Task: estimate the r2SCAN meta-GGA result for W2Rh (space group I4/mmm).
Answer: number of electrons in occupied 5d states per W atom 4.9, barycentre of the filled part of the W 5d band referenced to the Fermi energy -2.96 eV, number of electrons in occupied 4d states per Rh atom 8.2 and barycentre of the filled part of the Rh 4d band referenced to the Fermi energy -3.28 eV

Task: estimate the GGA-PBEsol result for MgMo₂C₃ (space group P6₃/mmc).
Answer: magnetic moment per atom 0.00 μ_B/atom